First-principles data

formula & symmetry & case & method & result \\
\hline
Sr2NbVO6 & C2/m & - & r2SCAN+U and HSE06 & electronic permittivity 4.97; ionic permittivity 23.4; refractive index 2.23; birefringence 0.026; reflectance below the gap 0.145; electronic polarisability 16.9 Å³ per formula unit \\
Bi2Cu2O2SeS & P4mm & valence-band holes & HSE06+SOC & Seebeck coefficient at 300 K (doping 1e+18 per cm³) 583 μV/K; Seebeck coefficient at 300 K (doping 1e+19 per cm³) 387 μV/K; Seebeck coefficient at 300 K (doping 1e+20 per cm³) 211 μV/K; Seebeck coefficient at 300 K (doping 1e+21 per cm³) 99 μV/K \\
YbBe2H6 & P-1 & - & r2SCAN meta-GGA & absorption of a small sphere in water (400 to 700 nm) 6.4 μm²/μm³; absorption of a small sphere in water (700 to 1350 nm) 6.2 μm²/μm³ \\
Li2Sc2Au2InAl & P-4m2 & - & r2SCAN meta-GGA & electrons per atom (filled shells, In 5p) 3.0; band centre from the valence band top (filled shells, In 5p) -2.49 eV; electrons per atom (filled shells, Al 3p) 2.9; band centre from the valence band top (filled shells, Al 3p) -2.60 eV \\